Computed values

BEEF-vdW gives Mg4Nb4FeRu3Ni4 (P-43m) a unit-cell volume (16 atoms) of 236.4 Å³.

r²SCAN gives Sc5Mg2Pd2In (P4/mbm) a unit cell volume of 448.2 Å³ and a number of formula units Z of 2.

GGA-PBEsol gives MgZrGa6 intermetallic (Cm) a unit cell volume (48 atoms) of 818.2 Å³ and a volume per atom of 17.05 Å³.

HSE06+D3 gives wurtzite ZnS (P63mc) a unit cell volume of 77.00 Å³ and a number of atoms in the cell of 4.

r2SCAN+rVV10 predicts that RbNaTe (rubidium sodium telluride) (P-62m) has a cell volume V (Z = 3) of 323.4 Å³ and a volume per atom of 35.93 Å³.

HSE06+D3 gives KMgZnSbTe (Pnma) a unit-cell volume (Z = 4) of 568.0 Å³.

r²SCAN predicts that In2Ga4Sn (Cmmm) has a cell volume (14 atoms) of 307.7 Å³.

r2SCAN+SOC gives Ca3Sn (Pm-3m) a conventional cell volume (4 atoms) of 124.8 Å³.

r²SCAN predicts that Hf2RuN3 (hafnium ruthenium nitride) (I4/mmm) has a unit cell volume (Z = 2) of 134.3 Å³.

GGA-PBE predicts that Ca3NiGa2Ge3 (P-62m) has a unit cell volume (9 atoms) of 187.2 Å³ and a volume per atom of 20.80 Å³.

r2SCAN+rVV10 predicts that IrSb2C3O3F13 (P-1) has a unit cell volume (44 atoms) of 660.4 Å³.

MACE-MPA-0 (machine-learned potential) predicts that ZnNiO2 (zinc nickel oxide) (R-3m) has a conventional cell volume (hexagonal axes) of 118.5 Å³ and a number of atoms in the cell of 12.

PET-OMat-S+D3(BJ) (machine-learned potential) gives Pb3ZrTi2O9 (lead zirconium titanium oxide) (Pmm2) a unit cell volume (15 atoms) of 203.1 Å³.

r2SCAN+rVV10 predicts that AgZnGaTe3 (silver zinc gallium telluride) (Cm) has a unit-cell volume (Z = 2) of 353.9 Å³.

PET-MAD-S 1.6 (machine-learned potential) predicts that Y3Cu4Ga4 intermetallic (Immm) has a unit cell volume of 391.7 Å³ and a number of atoms in the cell of 22.

PBE+U predicts that uvarovite garnet Ca3Cr2Si3O12 has a conventional cell volume (160 atoms) of 1784 Å³.